{"compound": "CaCoTeO6", "space_group": "C2", "method": "r²SCAN+U", "bulk modulus [GPa]": 118}
{"compound": "ZnAl10O16", "space_group": "R3m", "method": "r²SCAN", "shear modulus [GPa]": 115, "Young's modulus [GPa]": 292, "Poisson ratio": 0.27, "density [g/cm³]": 3.92, "hydrostatic bulk modulus [GPa]": 211, "universal anisotropy index": 0.84}
{"compound": "AuCo2Ti6C6", "space_group": "Cmme, no. 67", "system": "double counting: fixed, bands: pbesol, kelvin: 600", "method": "PBEsol+DMFT at 600 K with a fixed double counting, paramagnetic", "paramagnet's gap by DMFT [eV]": 0.0, "mass enhancement by DMFT": 1.94, "electronic heat capacity coefficient γ by DMFT, per formula unit [mJ/(mol K²)]": 42.8, "paramagnet's largest lasting local moment along one axis by DMFT [μB]": 0.78, "largest instantaneous local moment along one axis by DMFT [μB]": 1.59}
{"compound": "Ni15Te12O34Cl10", "space_group": "P-1, no. 2", "method": "r²SCAN+U", "energy above hull [meV/atom]": 5, "density [g/cm³]": 5.16, "formation energy with spin-orbit coupling [eV/atom]": -1.173}
{"compound": "BaGd2CuO5", "space_group": "Pnma", "method": "HSE06", "calculated band gap [eV]": 3.63}
{"compound": "Hf3Mo2Pt", "space_group": "P-3m1", "method": "r²SCAN", "interband ε2 (3 eV)": 15, "interband ε2 (5 eV)": 11}
{"compound": "Sn2RuLa", "space_group": "Cmcm, no. 63", "method": "r²SCAN", "mean Bader basin volume (La) [Å³]": 22.9, "mean Bader basin volume (Ru) [Å³]": 22.0, "mean Bader basin volume (Sn) [Å³]": 24.7}
{"compound": "SnSiC4N8", "space_group": "P-43m", "method": "LDA", "median energy of the optical transitions [eV]": 6.238}
{"compound": "Ca2ScAg2", "space_group": "P4/mbm", "method": "r²SCAN", "shear modulus [GPa]": 18.8, "Young's modulus [GPa]": 49.6, "Poisson ratio": 0.32, "density [g/cm³]": 4.34, "hydrostatic bulk modulus [GPa]": 45.4, "universal anisotropy index": 0.81}
{"compound": "IrAlCo4Ti2", "space_group": "P4/mmm, no. 123", "method": "MACE-MPA-0 (machine-learned potential)", "lowest optical phonon at the zone centre (negative if imaginary) [cm⁻¹]": 122.8}
{"compound": "2D heterostructure ZrNI/Sb2Te3", "method": "HSE06 with r²SCAN's spin-orbit shift", "calculated lower sheet's gap [eV]": 0.718, "calculated upper sheet's gap [eV]": 1.17}
{"compound": "C4H5N3O5", "space_group": "Cmc21, no. 36", "method": "r²SCAN with spin–orbit coupling", "r2SCAN gap with the coupling [eV]": 2.41}